At the r2SCAN level, Na₄WO₅ (I4) shows a volume of the unit cell (Z = 2) of 248.2 Å³.
According to PBE, PbHg5SeTe5 (P3m1) has a volume of the unit cell (12 atoms) of 451.0 Å³.